{"compound": "Ba2SrAu", "space_group": "Pnna", "method": "r²SCAN", "cell volume V (Z = 4) [Å³]": 824.6}
{"compound": "Ga₆NPAs₄", "space_group": "Pm", "method": "GFN1-xTB (tight binding)", "unit cell volume (12 atoms) [Å³]": 259.2}
{"compound": "RbSrBi", "space_group": "P6̄2m", "method": "r2SCAN+rVV10", "volume of the unit cell [Å³]": 384.3, "number of atoms in the cell": 9}
{"compound": "MgZnO₂", "space_group": "P3m1", "method": "GGA-PBEsol", "unit cell volume (4 atoms) [Å³]": 47.43}
{"compound": "WSeS", "space_group": "C2/m", "method": "PBE+D3(BJ)", "unit-cell volume [Å³]": 449.3, "number of formula units Z": 8}
{"compound": "ThCrS3", "space_group": "Pnma", "method": "r²SCAN", "remark": "not the ground state; doubtful", "unit-cell volume (20 atoms) [Å³]": 417.5}
{"compound": "Cs₃RbAu₂P₂", "space_group": "Pm", "method": "r2SCAN+SOC", "cell volume [Å³]": 274.3, "number of formula units Z": 1}
{"compound": "AgCu₂AsS₄", "space_group": "I4̄2m", "method": "HSE", "conventional cell volume (Z = 2) [Å³]": 316.3}
{"compound": "PbSnO₃", "space_group": "P4/mbm", "method": "MACE-MPA-0 (machine-learned potential)", "volume of the unit cell (10 atoms) [Å³]": 139.5, "volume per atom [Å³]": 13.95}
{"compound": "TiTe₃", "space_group": "P4/mmm", "method": "MACE-MPA-0 (machine-learned potential)", "volume of the unit cell [Å³]": 113.5, "number of formula units Z": 1, "volume per atom [Å³]": 28.38}
{"compound": "Mg₂TiCuZn₂CdSi₂", "space_group": "Amm2", "method": "SG4", "volume of the conventional unit cell (Z = 2) [Å³]": 288.7}
{"compound": "TaNb₂N₃", "space_group": "P6̄m2", "method": "r²SCAN", "cell volume (Z = 1) [Å³]": 65.09}
{"compound": "Mg₂Pt₂ZnIn", "space_group": "P4̄m2", "method": "r2SCAN+D3(BJ)-ATM", "unit cell volume (6 atoms) [Å³]": 117.4}
{"compound": "laitakarite (Bi₄Se₃)", "method": "r2SCAN+rVV10", "unit cell volume (hexagonal axes) [Å³]": 645.3, "number of formula units Z": 3}
{"compound": "Li₁₂BaSr₄", "space_group": "P6̄m2", "method": "r²SCAN", "unit cell volume (Z = 1) [Å³]": 559.8}
{"compound": "BaMgPH", "space_group": "P6₃mc", "method": "r2SCAN+D3(BJ)", "volume of the unit cell (Z = 2) [Å³]": 181.4}
{"compound": "Ag2BeTe2", "space_group": "P-4m2", "method": "r²SCAN", "cell volume V [Å³]": 118.5, "number of atoms in the cell": 5, "volume per atom [Å³]": 23.69}
{"compound": "NiHg4", "space_group": "Im-3m", "method": "r²SCAN", "unit-cell volume [Å³]": 226.8, "number of atoms in the cell": 10, "volume per atom [Å³]": 22.68}
{"compound": "Ag₂Al₂TeS₃", "space_group": "C2", "method": "r²SCAN", "volume of the unit cell (16 atoms) [Å³]": 372.6, "volume per atom [Å³]": 23.29}
{"compound": "SrAgP₂O₇", "space_group": "P2₁/c", "method": "r²SCAN", "conventional cell volume (44 atoms) [Å³]": 587.0}
{"compound": "CV2", "space_group": "P-3m1", "method": "GGA-PBE", "unit cell volume (Z = 1) [Å³]": 32.84}
{"compound": "Fe₆SiB₂", "space_group": "Immm", "method": "r²SCAN", "unit cell volume (Z = 4) [Å³]": 359.3}
{"compound": "Rb₃KSe₂", "space_group": "P4̄m2", "method": "PET-OMat-S (machine-learned potential)", "unit cell volume [Å³]": 259.7, "number of formula units Z": 1}
{"compound": "MnF3", "space_group": "R-3", "method": "r2SCAN+U+rVV10", "cell volume (hexagonal axes, Z = 6) [Å³]": 296.9, "volume per atom [Å³]": 12.37}